Computed values

BaCu₂SnS₄ (space group P3₁21) | DFT-HSE06 | HSE06 minimum same-k energy spacing from the lowest conduction band to the next near the conduction band minimum (up to 5 eV) 0.71 eV